## cubic LiRaCl3 [Pm-3m]
r2SCAN+rVV10 results
cell volume: 116.9 Å³
number of formula units Z: 1
volume per atom: 23.37 Å³

## tetragonal Li2Bi2O2SSe [P4mm]
vdW-DF2 results
conventional cell volume: 150.0 Å³
number of formula units Z: 1
volume per atom: 18.75 Å³

## beta-hafnium nitride bromide [R-3m]
r2SCAN+rVV10 results
cell volume V (hexagonal axes, 18 atoms): 327.9 Å³

## monoclinic Ru2Pd3Sb5 [C2/m]
r2SCAN+rVV10 results
unit cell volume: 780.4 Å³
number of atoms in the cell: 40